DFT results

Compound, Space group, Functional, Remark, Result
SnIn4Ca5, No. 123, MACE-MPA-0 (machine-learned potential), -, volume of the unit cell (10 atoms) 288.8 Å³; volume per atom 28.88 Å³
Al3Fe4Mn, No. 123, HSE06, doubtful: it relaxed to a cell whose proportions differ from the given one's by over 8%, cell volume V 110.5 Å³; number of atoms in the cell 8; volume per atom 13.82 Å³
CdS, No. 186, MACE-MPA-0 (machine-learned potential), -, volume of the unit cell (Z = 6) 315.7 Å³; volume per atom 26.31 Å³
Ba3Te2Se, No. 164, r²SCAN+rVV10, -, unit cell volume 244.0 Å³; number of formula units Z 1
AuV2Ta2C3, No. 194, r²SCAN, -, cell volume V (Z = 2) 190.9 Å³
CuLaSi3, No. 107, PBEsol, -, cell volume (10 atoms) 172.5 Å³; volume per atom 17.25 Å³
CdBeO2, No. 122, SOGGA, -, volume of the unit cell 165.4 Å³; number of atoms in the cell 16
InMg2TlCl6, No. 15, r²SCAN+rVV10, -, cell volume 1157 Å³; number of atoms in the cell 40; volume per atom 28.93 Å³
HgCs2Se, No. 225, r²SCAN+rVV10, -, cell volume V 613.9 Å³; number of atoms in the cell 16
AlGaO3, No. 167, PET-MAD-S 1.6 (machine-learned potential), -, "cell volume (hexagonal axes, 30 atoms) 276.4 Å³; volume per atom 9.213 Å³"
OsEuLa6Br12, No. 2, r²SCAN+rVV10, -, unit-cell volume 732.2 Å³; number of formula units Z 1; volume per atom 36.61 Å³
Co3Si2, No. 187, AM05, -, volume of the conventional unit cell 57.23 Å³; number of formula units Z 1
CsPdHBr6, P-1, r²SCAN+rVV10, -, cell volume 275.8 Å³; number of atoms in the cell 9
Fe2ScYCGe2, No. 8, PBEsol, -, unit cell volume (14 atoms) 207.5 Å³
CoGe2, No. 225, HSE06, -, conventional cell volume (12 atoms) 173.1 Å³
AlInTe2, No. 140, vdW-DF-C09, -, conventional cell volume 471.8 Å³; number of formula units Z 4